Computed values

r2SCAN gives ScHfSn in P4/nmm, No. 129 a volume of 23 Å3/atom.
r2SCAN + spin-orbit coupling gives free holes in magnesium monosulfide in F-43m, No. 216 a thermopower S with 1e+18 carriers/cm³ at 600 K of 804 μV/K, a thermopower S with 1e+19 carriers/cm³ at 600 K of 606 μV/K, a thermopower S with 1e+20 carriers/cm³ at 600 K of 409 μV/K and a thermopower S with 1e+21 carriers/cm³ at 600 K of 220 μV/K.
r2SCAN gives Ag25Bi3O18 in P-3 a first-neighbor distance r(Ag–O) of 2.08 Å and a first-neighbor distance r(Bi–O) of 2.15 Å.
r2SCAN+rVV10 gives C11b TaNi2(001) on cubic ZrRh3(100) a work of interfacial separation of 4.55 J/m^2, a minimum atom–atom distance between film and substrate of 2.34 Å and a contact potential difference of 0.405 eV.
BEEF-vdW predicts that Ti replacing Cu in chalcopyrite CuBSe2 (site fraction 1/8) has a total magnetic moment per cell of 2.932 μ_B and a highest spin magnetic moment among all atomic sites of 1.647 μ_B.
r2SCAN+U predicts that La2WO6 in P-3, No. 147 has a magnetization M of 0.0 μ_B/atom.
r2SCAN+rVV10 predicts that Ca8As5S in I-4 has a principal component of the electric field gradient at the sulfur site of 1.93 ×10²¹ V/m², a quadrupole asymmetry parameter for sulfur of 0.00, an absolute value of eQV_zz/h at the sulfur nucleus of 3.23 MHz and a highest nuclear quadrupole resonance frequency of sulfur of 1.62 MHz.
r2SCAN+D4 predicts that a (0001)-oriented surface of Hf2AsTe2 in R-3m, No. 166 has a vacuum work function of 4.8 eV.